Computed values

Formula, Space group, Case, Method, Remark, Result
monoclinic Al2 Sc3 Zn4, "C2/m, monoclinic", -, r2SCAN, -, plasma frequency 3.92 eV; rms Fermi velocity 4.39 ×10⁵ m/s; resistivity times mean free path 15.0 ×10⁻¹⁶ Ω m²; lowest plasma frequency 3.56 eV; highest plasma frequency 4.26 eV; resistivity times mean free path along best axis 13.0 ×10⁻¹⁶ Ω m²
monoclinic Ba6 S1 Te5, "C2/m, monoclinic", -, r2SCAN+rVV10, -, energy above hull 23 meV/atom; cohesive energy 4.56 eV/atom; density 5.00 g/cm³; formation energy with spin-orbit coupling -2.142 eV/atom
tetragonal As2 Cu9 S12 Sb1, "I-42m, tetragonal", holes in the valence band, r2SCAN with spin–orbit coupling, "The undoped crystal's own electrons and holes change the coefficient by 10 μV/K or more up to 10²⁰ per cm³ at 300 K, up to 10²⁰ at 600 K and up to 10²¹ at 900 K, and the second set's often at heavier doping and lower temperature too. Those values hang on the overlap, and on giving electrons and holes the same relaxation time. r2SCAN can close a real gap. HSE06 gives these bands a gap of 0.62 eV", Seebeck coefficient at 300 K (doping 1e+18 per cm³) 36 μV/K; Seebeck coefficient at 300 K (doping 1e+19 per cm³) 43 μV/K; Seebeck coefficient at 300 K (doping 1e+20 per cm³) 86 μV/K; Seebeck coefficient at 300 K (doping 1e+21 per cm³) 51 μV/K
orthorhombic Ba1 Hg1 K2 Sb2, "Pmc2₁, orthorhombic", -, r2SCAN+rVV10, -, volume 35.1 Å³ per atom
rhombohedral Ba1 O3 Si1, "R-3m, rhombohedral", "+2.4% (11-20) biaxial strain, out-of-plane dimension fixed", PET-OMat-S (machine-learned potential), -, "energy relative to the unstrained cell 13.77 meV/atom; mean in-plane stress, positive in tension 7.024 GPa"
Al5 Cu1 Ru4, -, "(110) surface slab, ≈9-Å-thick layer, film plane {310} in the underlying cubic frame, outermost Ru exchanged for Ir", HSE12s, -, theoretical band gap 0.00 eV
tetragonal Ag1 At4 Ga1, "I-4, tetragonal", -, r2SCAN+rVV10, -, mean electron mass 0.26 electron masses
tetragonal B1 S1 Se2 Y4, "I-4m2, tetragonal", -, r2SCAN, -, volume 22.3 Å³ per atom